Computed values

* As2NbTa (#156): PBEsol volume of the unit cell 144.5 Å³, number of formula units Z 2
* AlSnZnZr (#47): PBEsol unit cell volume 73.15 Å³, number of atoms in the cell 4, volume per atom 18.29 Å³
* Cs2O7Tl12 (#147): r²SCAN+rVV10 unit-cell volume 517.4 Å³, number of atoms in the cell 21
* Au4IrZn5 (#10): r²SCAN volume of the conventional unit cell 152.6 Å³, number of atoms in the cell 10